Computed values

1. hexagonal Mg2RhAl3 in P63/mmc, #194: r2SCAN a 5.246 Å, cell length c 8.398 Å, mass density 3.858 g/cm3, ⟨dNN⟩ 2.718 Å, shortest interatomic distance 2.580 Å
2. monoclinic Cs2Ac2HfSe6 in C2/m, #12: r²SCAN+rVV10 atomic volume 37 A^3/atom
3. V4MoAl in P4/mmm: PBEsol DOS within ~0.4 eV of EF 0.973 states/eV per atom
4. MgPtIn in F-43m: r2SCAN shear modulus μ 24.5 GPa, Young's modulus E 67.5 GPa, Poisson's ratio (μ) 0.38, mass density 8.79 g/cm3, bulk modulus under hydrostatic loading 92.9 GPa, universal anisotropy 0.01
5. triclinic C12H8Br2AuN4 in P-1, #2, at 5 GPa: HSE06+D3(BJ) atomic volume 10 A^3/atom
6. tetragonal sodium tetrafluoroaurate (NaAuF4) in I4/mcm, #140: r2SCAN u_rms of Na along c at 298 K 0.129 Å, root-mean-square displacement of sodium perpendicular to the c axis at 298 K 0.133 Å, u_rms of Au along c at 298 K 0.100 Å, root-mean-square displacement of gold perpendicular to the c axis at 298 K 0.096 Å, u_rms of F along c at 298 K 0.127 Å, root-mean-square displacement of fluorine perpendicular to the c axis at 298 K 0.132 Å
7. rhombohedral MgIn2 in R32, #155: r2SCAN (remark: doubtful) DOS within ~0.2 eV of EF 0.374 states/eV per atom
8. cubic TiFeCuIn in F-43m, #216: LAK (remark: not the ground state; doubtful) magnetic moment 0.4 μB/atom
9. rhombohedral CrVO3 in R3c, #161: r²SCAN+U (remark: without LO-TO splitting) maximum zone-center phonon frequency (no LO-TO splitting) 670 cm⁻¹
10. orthorhombic barium metaniobate in C2221, #20: r²SCANh ε(0) 44; vs experiment: BaNb2O6 (orthorhombic): static permittivity 30 (ceramic, at microwave frequencies)
11. Nowotny–Juza LiZnN (110) deposited on rhombohedral Ga2O3 (01-12): r²SCAN+rVV10 interfacial work of separation 2.16 J m-2, smallest cross-interface atomic separation 1.84 Å, interface dipole Δ -1.23 eV
12. orthorhombic Ti5ON4 in Immm, #71: r2SCAN magnetic moment 0.0 μB/atom
13. K2ZnSe2 in Ibam: r²SCAN+rVV10 phononic thermal conductivity κph parallel to the crystallographic a axis at 300 K from the BTE at the r2SCAN level 1.25 W/m-K, b-axis κl at T = 300 K obtained by solving the BTE with the r²SCAN functional 1.00 W/m-K, κph ∥ c (300 K, BTE, r2SCAN) 1.94 W/m-K, Λ50 at 300 K (phonon BTE, r2SCAN) 16.8 nm, mean κ_lat at 300 K with no phonon–isotope scattering (r2SCAN phonon BTE) 1.41 W/m-K, 4-phonon to total scattering rate ratio for heat-carrying modes (phonon BTE, r2SCAN, 300 K) 10.0 %
14. tetragonal MgHfPt2Sb2 in I-42d, #122: HSE06 with spin–orbit coupling intrinsic Seebeck coefficient at 300 K -44 μV K⁻¹, intrinsic Seebeck coefficient at 600 K -8 μV K⁻¹, intrinsic Seebeck coefficient at 900 K 25 μV K⁻¹
15. monoclinic BaPbHf2O6 in Cm, #8: r2SCAN electron effective mass 0.57 m₀
16. trigonal Ce2N2Se in P-3m1, #164: r²SCAN+rVV10+SOC atomic volume 18 A^3/atom